formula	functional	result
monoclinic LuNbO4(010)/β-PbF2(111) interface	r2SCAN+rVV10	work of interfacial separation 0.964 J m-2; smallest cross-interface atomic separation 2.17 Å; interface dipole potential step ΔV 1.43 eV
cubic LiBr(100)/monoclinic HfO2(10-1) interface	r2SCAN+rVV10	work of interfacial separation 0.74 J m-2; smallest cross-interface atomic separation 1.82 Å; interface dipole potential step ΔV -0.18 eV
Cu(111) in contact with ε-TaN-type TaN(11−20)	r2SCAN+rVV10	work of separation (WoS) 2.04 J m-2; work of adhesion (capped at twice the metal surface energy) 2.04 J m-2; contact angle (CA) 84 degrees; interlayer distance at the interface 1.98 Å
I4/mmm RbAgO(110) on F-43m GaP(110)	r2SCAN+rVV10	work of interfacial separation 0.369 J m-2; smallest cross-interface atomic separation 2.83 Å; interface dipole potential step ΔV -1.76 eV